Computed values

1. ZnInGaO4 (space group R3m), Pt on In's site: r²SCAN with HSE06 band edges (remark: further charges may be stable) transition level ε(+1/0) measured from the VBM 2.64 eV, transition level ε(+1/0) measured down from the CBM 0.37 eV
2. monoclinic GaTe, V_{Te}, Wyckoff 4i, at 0.34 0 0.32 in direct coordinates: r²SCAN+rVV10 with HSE06 band edges transition level ε(0/-1) measured from the VBM 0.77 eV, transition level ε(0/-1) measured down from the CBM 0.91 eV, transition level ε(-1/-2) measured from the VBM 1.03 eV, transition level ε(-1/-2) measured down from the CBM 0.65 eV
3. berlinite (AlPO4) (space group P3_121), O_{i}: HSE06 transition level ε(+1/0) measured from the VBM 1.34 eV, transition level ε(+1/0) measured down from the CBM 6.37 eV, transition level ε(0/-1) measured from the VBM 4.06 eV, transition level ε(0/-1) measured down from the CBM 3.65 eV, transition level ε(-1/-2) measured from the VBM 4.17 eV, transition level ε(-1/-2) measured down from the CBM 3.54 eV
4. monoclinic Sr2AlGeP (space group P2_1/m), Li_{Sr}, 2e site (0.18, 0.25, 0.4): HSE06 transition level ε(0/-1) measured from the VBM 0.00 eV, transition level ε(0/-1) measured down from the CBM 0.68 eV
5. hexagonal WMoS4 (space group P-6m2), V_{W}: HSE06 transition level ε(0/-1) measured from the VBM 0.42 eV, transition level ε(0/-1) measured down from the CBM 0.94 eV, transition level ε(-1/-2) measured from the VBM 1.09 eV, transition level ε(-1/-2) measured down from the CBM 0.28 eV
6. alpha-quartz SiO2, (F_{O}–Mg_{Si}) defect complex: HSE06 transition level ε(0/-1) measured from the VBM 1.94 eV, transition level ε(0/-1) measured down from the CBM 5.84 eV
7. rutile GeO2 (space group P42/mnm), F on O's site: r²SCAN with HSE06 band edges (remark: further charges may be stable) transition level ε(+1/0) measured from the VBM 3.71 eV, transition level ε(+1/0) measured down from the CBM 0.02 eV
8. triclinic HfTi3O8 (space group P-1), Ti_{i}: HSE06 transition level ε(+4/+3) measured from the VBM 2.47 eV, transition level ε(+4/+3) measured down from the CBM 1.59 eV, transition level ε(+3/+2) measured from the VBM 3.18 eV, transition level ε(+3/+2) measured down from the CBM 0.88 eV
9. scheelite-type SrCrO4, N_{O}: r²SCAN with HSE06 band edges (remark: further charges may be stable) transition level ε(+3/+1) measured from the VBM 1.51 eV, transition level ε(+3/+1) measured down from the CBM 2.34 eV
10. Hf3SnO8 (space group P2), Fe on Hf's site, site 1c at 0.5 0.5 0: r²SCAN with HSE06 band edges (remark: further charges may be stable) transition level ε(-1/-2) measured from the VBM 4.16 eV, transition level ε(-1/-2) measured down from the CBM 1.34 eV, transition level ε(-2/-4) measured from the VBM 5.06 eV, transition level ε(-2/-4) measured down from the CBM 0.45 eV
11. monoclinic SnGeS3 (space group P2_1/c), S_{i}: r²SCAN+rVV10 with HSE06 band edges transition level ε(+2/0) measured from the VBM 0.32 eV, transition level ε(+2/0) measured down from the CBM 1.84 eV, transition level ε(0/-2) measured from the VBM 0.85 eV, transition level ε(0/-2) measured down from the CBM 1.32 eV
12. Zr3Sn2Se8 (space group C2/m), interstitial H: r²SCAN+rVV10 with HSE06 band edges (remark: further charges may be stable) transition level ε(+1/-1) measured from the VBM 0.81 eV, transition level ε(+1/-1) measured down from the CBM 0.09 eV
13. YPtSb (space group F-43m), interstitial H: r²SCAN with HSE06 band edges transition level ε(+1/-1) measured from the VBM 0.21 eV, transition level ε(+1/-1) measured down from the CBM 0.58 eV
14. orthorhombic Rb2Li14Pb3O14 (space group Immm), V_{O}, Wyck. pos. 8m, x/a = 0.29, y/b = 0, z/c = 0.25: r²SCAN with HSE06 band edges (remark: further charges may be stable) transition level ε(+2/+1) measured from the VBM 1.68 eV, transition level ε(+2/+1) measured down from the CBM 1.74 eV, transition level ε(+1/0) measured from the VBM 1.85 eV, transition level ε(+1/0) measured down from the CBM 1.57 eV
15. 15R-SiC (space group R3m), Si vacancy, site 3a at 0 0 0.27: r²SCAN with HSE06 band edges transition level ε(+2/+1) measured from the VBM 1.39 eV, transition level ε(-1/-2) measured from the VBM 2.61 eV, transition level ε(-1/-2) measured down from the CBM 0.25 eV
16. tetragonal HgCd3Te4 (space group P-4m2), In_{Cd}, 2f site at (0.5, 0.5, 0.25): HSE06 transition level ε(+1/0) measured from the VBM 1.11 eV, transition level ε(+1/0) measured down from the CBM 0.00 eV
17. WO2Cl2 (space group Pmc21), interstitial W: r²SCAN+rVV10 with HSE06 band edges transition level ε(+4/+3) measured from the VBM 1.39 eV, transition level ε(+4/+3) measured down from the CBM 1.80 eV, transition level ε(+3/+2) measured from the VBM 2.57 eV, transition level ε(+3/+2) measured down from the CBM 0.63 eV
18. chalcopyrite AgGaS2 (space group I-42d), Si on Ga's site: HSE06 transition level ε(+1/0) measured from the VBM 2.22 eV, transition level ε(+1/0) measured down from the CBM 0.03 eV
19. monoclinic La3SbO3 (space group C2/m), O_{Sb}: r²SCAN with HSE06 band edges transition level ε(+1/0) measured from the VBM 0.44 eV, transition level ε(+1/0) measured down from the CBM 0.86 eV
20. diamond-cubic Ge, (S_{Ge}–Sb_{Ge}) defect complex: r2SCAN (remark: at or just beyond a band edge in HSE06) transition level ε(+1/-1) measured from the VBM 0.54 eV
21. rhombohedral CaY2ZrO6 (space group R3), V_{O}, 9b position, fractional coordinates 0.06, 0.67, 0.27: DD-RSH-CAM (remark: further charges may be stable) transition level ε(+2/+1) measured from the VBM 4.24 eV, transition level ε(+2/+1) measured down from the CBM 3.34 eV, transition level ε(+1/0) measured from the VBM 5.37 eV, transition level ε(+1/0) measured down from the CBM 2.22 eV, transition level ε(0/-1) measured from the VBM 6.78 eV, transition level ε(0/-1) measured down from the CBM 0.80 eV
22. monoclinic LaTa3O9 (space group C2/m), Ta_{i}: DD-RSH-CAM transition level ε(+5/+4) measured from the VBM 3.77 eV, transition level ε(+5/+4) measured down from the CBM 1.16 eV
23. zinc blende CdTe (space group F-43m), (As_{Te}–V_{Cd}) defect complex: r2SCAN (remark: As_Te–v_Cd(+3) can rearrange into a lower defect; As_Te–v_Cd(+2) can rearrange into a lower defect; As_Te–v_Cd can rearrange into a lower defect) transition level ε(+3/+2) measured from the VBM 0.21 eV
24. ScAlO3 perovskite, N_{O}, 8d: 0.19, 0.56, 0.69: HSE06 (remark: further charges may be stable) transition level ε(+3/+1) measured from the VBM 1.25 eV, transition level ε(+3/+1) measured down from the CBM 5.32 eV, transition level ε(+1/0) measured from the VBM 1.69 eV, transition level ε(+1/0) measured down from the CBM 4.88 eV, transition level ε(0/-1) measured from the VBM 2.16 eV, transition level ε(0/-1) measured down from the CBM 4.41 eV